SevenNet-l3i5 (machine-learned potential) run on GeTiO4 (P-4m2) finished: volume of the unit cell = 62.31 Å³, number of atoms in the cell = 6
PET-OMat-S (machine-learned potential) run on CaScAu (P-62m) (remark: doubtful: it relaxed to a cell whose proportions differ from the given one's by over 8%) finished: volume of the unit cell = 226.5 Å³, number of formula units Z = 3
PBEsol run on InGa2AlPN3 (Pmm2) finished: volume of the unit cell = 113.2 Å³, number of formula units Z = 1
r2SCAN+U run on TaV2O6 (P1) finished: volume of the unit cell = 102.8 Å³, number of formula units Z = 1
PBEsol run on CoIrF6 (R-3) finished: volume of the unit cell (hexagonal axes) = 293.1 Å³, number of formula units Z = 3
r2SCAN run on U2Co3Al (P63/mmc) finished: volume of the unit cell = 175.0 Å³, number of formula units Z = 2, volume per atom = 14.58 Å³
LDA run on HfNbMo2Co4Si4 (Pm) finished: volume of the unit cell (12 atoms) = 151.3 Å³
PBE+U run on Sn2FeWO6 (C2/m) finished: volume of the unit cell (Z = 2) = 269.2 Å³
r2SCAN run on LaCoIn5 (P4/mmm) finished: volume of the unit cell = 164.0 Å³, number of formula units Z = 1, volume per atom = 23.43 Å³
r2SCAN run on NaVO3 (sodium metavanadate) (Cc) finished: volume of the unit cell (20 atoms) = 218.6 Å³, volume per atom = 10.93 Å³
SevenNet-0 (machine-learned potential) run on GdAgOSe (P4/nmm) finished: volume of the unit cell = 151.0 Å³, number of formula units Z = 2, volume per atom = 18.87 Å³
r2SCAN run on Rb6ClBr5 (C2/m) finished: volume of the unit cell = 826.0 Å³, number of atoms in the cell = 24, volume per atom = 34.42 Å³
PBEsol run on PtSi15O32 (C2/m) finished: volume of the unit cell = 771.8 Å³, number of formula units Z = 2
PBE run on Zr2CO (Fd-3m) finished: volume of the unit cell = 814.7 Å³, number of atoms in the cell = 64, volume per atom = 12.73 Å³
PBEsol run on In2B2P3Sb (Amm2) finished: volume of the unit cell (16 atoms) = 305.1 Å³
BLYP run on Y3Fe5O12 (Ia-3d) finished: volume of the unit cell (Z = 8) = 1974 Å³, volume per atom = 12.34 Å³